Simulation summary

compound; symmetry; functional; remark; result
Al2CaO5Sr; Cm; PBEsol; -; "cell volume 426.5 Å³; number of formula units Z 4"
inverse spinel magnesium ferrite; Imma; BEEF-vdW; -; cell volume (28 atoms) 302.1 Å³
AsBrW; P-6m2; PBE+D3(BJ); -; "cell volume 115.0 Å³; number of atoms in the cell 6"
Bi12In3MnO28; P1; r²SCANh; -; "cell volume (Z = 1) 628.8 Å³; volume per atom 14.29 Å³"
HfO9Sr3Zr2; P4/mmm; SevenNet-l3i5 (machine-learned potential); -; cell volume (Z = 1) 218.9 Å³
Au2Se3Si; Imm2; HSE06; -; "cell volume 293.5 Å³; number of atoms in the cell 12"
NRuTa2; P-6m2; PBEsol; -; cell volume (4 atoms) 53.16 Å³
AlC4ScTi2; Immm; r²SCAN; -; "cell volume (16 atoms) 165.9 Å³; volume per atom 10.37 Å³"
GeSe2Y3; Immm; r²SCAN+rVV10; -; cell volume (Z = 2) 292.4 Å³
B6Nb2Ta3; Amm2; r²SCAN; -; "cell volume 235.4 Å³; number of atoms in the cell 22"
Li2PbO2; C2/c; SevenNet-l3i5 (machine-learned potential); doubtful: it relaxed to a cell whose proportions differ from the given one's by over 8%; "cell volume (Z = 4) 298.6 Å³; volume per atom 14.93 Å³"
Pd2InF8; C2/m; PET-MAD-S 1.6 (machine-learned potential); -; cell volume (Z = 2) 299.8 Å³
Ba4CdMg; P4/mmm; r²SCAN; -; "cell volume 293.2 Å³; number of formula units Z 1; volume per atom 48.87 Å³"
YSb (yttrium antimonide); P63/mmc; r²SCAN; -; "cell volume 123.3 Å³; number of formula units Z 2"
Si3Sn; Cmcm; r²SCAN; -; "cell volume 373.8 Å³; number of formula units Z 4; volume per atom 23.36 Å³"
ReB4 (rhenium tetraboride); P63/mmc; PBE; -; "cell volume 80.80 Å³; number of atoms in the cell 10"
Ge3Pb; Cm; MACE-MPA-0 (machine-learned potential); -; "cell volume (24 atoms) 659.3 Å³; volume per atom 27.47 Å³"
chalcopyrite GaInP2; I-42d; r²SCAN; -; "cell volume 365.1 Å³; number of formula units Z 4"
Ge8Li3N12Na; Cm; PBEsol; -; cell volume (48 atoms) 548.2 Å³
BNi2Rh4Ti2; I4/mmm; SevenNet-l3i5 (machine-learned potential); -; "cell volume (Z = 2) 236.3 Å³; volume per atom 13.13 Å³"
RbSbSr; P63/mmc; PBEsol+D3; -; cell volume (Z = 2) 208.3 Å³
BaN3Ru; Pmc21; PBEsol; -; "cell volume 176.9 Å³; number of atoms in the cell 10"
O2PbZn; P4mm; r²SCAN; -; "cell volume 69.20 Å³; number of formula units Z 1"
H2Mg4NiO6; P-3m1; r²SCAN+U+rVV10; -; "cell volume 113.1 Å³; number of atoms in the cell 13"